With r²SCAN, we obtain for monoclinic Mg$_8$PdAg$_2$ in No. 12 a minimum Mg–Pd interatomic distance of 2.68 Å and a minimum Mg–Ag interatomic distance of 2.79 Å. Calculations on Sc8RuPd5CuAu in P4/nmm with r²SCAN yield a density of 7.31 g/cm^3, a decomposition energy (negative if stable) of 22 meV per atom, an atomization energy per atom of 4.93 eV atom⁻¹ and a DOS at E$_F$ of 0.56 per eV per atom. Calculations on trigonal Ta$_3$Cr$_3$C$_2$N$_4$ in No. 156 with PBEsol+DMFT yield a largest persistent d-electron local moment in the paramagnet of 2.782 μB and a max. d-shell μ$_{inst}$ of 3.032 μB. Calculations on BaMoO4Cl in C2/m with r²SCAN+rVV10 shifted to the HSE06 gap yield a zero-frequency electronic refractive index of 1.86, a high-frequency dielectric constant of 3.46, an index of refraction at 589 nm of 1.89, an optical birefringence (λ → ∞) of 0.172, a Δn(589 nm) of 0.185 and an Abbe's number of 35. With r²SCAN, we obtain for Pd3Au5 in Cmmm a C$_{abs}$/V of a small sphere in water (400–700 nm) of 19 μm²/μm³ and a C$_{abs}$/V of a small sphere in water (700–1350 nm) of 5.6 μm²/μm³. With r²SCAN+rVV10, we obtain for Cs2Ag2HgCl6 in R-3m an average electron effective mass of 0.26 mₑ. Calculations on trigonal Ca$_2$SnTe$_3$ in No. 164 with r²SCAN+rVV10 yield a compression modulus of 43 GPa. Calculations on tetragonal La$_4$Pd$_2$Zn$_2$BC in No. 139 (uniaxial [100] strain of +2.4%) with PET-MAD-S 1.6 (machine-learned potential) yield a softest optical mode frequency at q = 0 (negative if unstable) of 29.39 cm⁻¹. Calculations on hexagonal Ti$_5$Ga$_4$ in No. 193 with r²SCAN yield a Ti 3d orbital occupancy per atom of 2.9, a centre of gravity of the occupied Ti 3d states with respect to the Fermi energy of -1.36 eV, a Ga 4s orbital occupancy per atom of 1.2, a centre of gravity of the occupied Ga 4s states with respect to the Fermi energy of -6.53 eV, a Ga 4p orbital occupancy per atom of 2.5 and a centre of gravity of the occupied Ga 4p states with respect to the Fermi energy of -2.53 eV. Calculations on Pd5InAl2 in Cmmm with r²SCAN yield a mean atomic volume of 15 A^3/atom. With r²SCAN, we obtain for tetragonal KNbF$_6$ in No. 132 a NLO coefficient d$_{powder}$ of 0.00 pm/V and a maximum SHG coefficient d for parallel pump and harmonic polarizations of 0.00 pm/V. Calculations on orthorhombic Zn$_2$HfO$_4$ in No. 74 with PBEsol+U yield an average electron effective mass of 0.30 mₑ. Calculations on tetragonal Pb$_4$SbSe$_2$Br in No. 139 with HSE06 yield a mean atomic volume of 32 A^3/atom. With r²SCAN, we obtain for Y3Pt2Zn4 in C2/m an Y 4d orbital occupancy per atom of 2.3, a centre of gravity of the occupied Y 4d states with respect to the Fermi energy of -2.47 eV, a Pt 5d orbital occupancy per atom of 9.1, a centre of gravity of the occupied Pt 5d states with respect to the Fermi energy of -3.42 eV, a Zn 3d orbital occupancy per atom of 9.9 and a centre of gravity of the occupied Zn 3d states with respect to the Fermi energy of -7.39 eV. With r²SCAN with HSE06 band edges, we obtain for beryllium replacing boron (Be$_{\mathrm{B}}$) in tetragonal LiBO$_2$ a zero-phonon energy for electron capture at a centre of charge 0 of 7.24 eV, a reorganization energy for electron capture by the q = 0 defect of 1.55 eV, a mean phonon energy E$_{ph}$ for capture of an electron by the 0 charge state of 108 meV, a lower bound on the Huang–Rhys factor S for electron capture in charge state 0 of 14.4, a classical barrier for electron capture by multiphonon emission at a center of charge 0 of 5.20 eV and a peak photon energy emitted if electron capture by the 0 charge state is radiative of 5.69 eV. Calculations on trigonal BaVAsO$_6$ in No. 149 with B3PW91 yield a computed minimum vertical band gap of 3.208 eV. With PBEsol, we obtain for the orthorhombic In$_4$GaP$_4$Sb(100) surface in No. 44 (8.4 Å slab) a surface formation energy of 0.6 J m-2. Calculations on triclinic MnFe$_4$ in No. 2 with BEEF-vdW yield a mean density of states in a window of roughly ±0.4 eV centred on E$_F$ of 1.035 states/eV per atom, a spin polarisation near the Fermi level of 39.71 % and a maximum site-projected spin moment of 2.196 μB. With r²SCAN+U, we obtain for trigonal MnPtTiO$_6$ in No. 163 a Mn 3d orbital occupancy per atom of 4.8, a barycentre of the filled part of the Mn 3d band referenced to the valence band edge E$_v$ of -4.54 eV, a Pt 5d orbital occupancy per atom of 7.6, a barycentre of the filled part of the Pt 5d band referenced to the valence band edge E$_v$ of -4.34 eV, a Ti 3d orbital occupancy per atom of 1.9 and a barycentre of the filled part of the Ti 3d band referenced to the valence band edge E$_v$ of -4.07 eV. Calculations on monoclinic Li$_3$Y$_2$NpS$_6$ in No. 12 with r²SCAN yield an absolute local spin moment on Np including SOC of 3.47 μB. With r²SCAN, we obtain for orthorhombic Ba$_2$PtZn in No. 38 an electron-phonon resistivity at 300 K of 58 μΩ·cm. Calculations on a sulfur divacancy (V$_{\mathrm{S}}$–V$_{\mathrm{S}}$) in 2H-WS$_2$ in No. 194 with r²SCAN yield an acceptor ionization energy (0/-) of 0.79 eV. Calculations on mobile holes (h⁺) in orthorhombic NaLiY$_2$F$_8$ in No. 63 with r²SCAN + SOC (remark: The holes are so heavy that they may hop rather than move in bands, which the calculation assumes) yield a Seebeck coefficient at 900 K and a carrier concentration of 1e+18 cm⁻³ of 886 uV/K, a Seebeck coefficient at 900 K and a carrier concentration of 1e+19 cm⁻³ of 688 uV/K, a Seebeck coefficient at 900 K and a carrier concentration of 1e+20 cm⁻³ of 489 uV/K and a Seebeck coefficient at 900 K and a carrier concentration of 1e+21 cm⁻³ of 293 uV/K. With r²SCAN, we obtain for hexagonal BiTi$_4$N$_2$S in No. 187 a DOS(E$_F$) of 0.46 per eV per atom. With HSE06, we obtain for TmAgSi in P-62m a Seebeck coefficient at zero doping and 300 K with 1/τ(E) ∝ DOS(E) of -21 uV/K, a Seebeck coefficient at zero doping and 600 K with 1/τ(E) ∝ DOS(E) of -30 uV/K and a Seebeck coefficient at zero doping and 900 K with 1/τ(E) ∝ DOS(E) of -27 uV/K. With r²SCAN+U, we obtain for Ag2NiGaF7 in Imma a mean Ni spin moment together with the spin it induces in its surroundings of 2 μB. With HSE06, we obtain for Bi on Pb's site in Pb2ZrTiO6 in R3m (site 3a at 0 0 0.5) a (+/0) CTL above the VBM of 3.20 eV and a donor ionization energy (+/0) of 0.70 eV. Calculations on hydrogen at an interstitial site (H$_{\mathrm{i}}$) in monoclinic ZrTa$_2$C$_3$ in No. 12 with r²SCAN yield a binding energy (BE) of one additional H atom of -1.65 eV, a relaxation volume of one H interstitial of 3.4 Å³ and a H-induced change in net cell magnetic moment (one atom added) of 0.00 μB. Calculations on cubic PdAs$_2$ in No. 205 with r²SCAN yield a CIE 1976 lightness of 81, an a* value of -1, a CIELAB b* of 1 and a CIE 1976 a,b chroma of 1. Calculations on the hexagonal Mg$_2$In(11$\bar{2}$0) surface in No. 189 (Mg termination above 3 In) with r²SCAN yield a workfunction of 4.0 eV. With r²SCAN, we obtain for monoclinic Sr$_4$Cd$_3$AgIn$_4$ in No. 6 a mean interatomic distance between silver and its 10 nearest neighbouring atoms of 3.306 Å and a mean interatomic distance between cadmium and its 10 nearest neighbouring atoms of 3.348 Å. With r²SCAN+rVV10, we obtain for Hg2SnS in P21/m an electric field gradient (EFG) V$_{zz}$ at tin nuclei of -16.7 ×10²¹ V/m², a tin electric field gradient (EFG) asymmetry parameter of 0.02, an electric field gradient (EFG) V$_{zz}$ at sulfur nuclei of 0.90 ×10²¹ V/m², a sulfur electric field gradient (EFG) asymmetry parameter of 0.99, a magnitude of e²qQ/h at the S site of 1.52 MHz and a highest S NQR frequency of 0.873 MHz.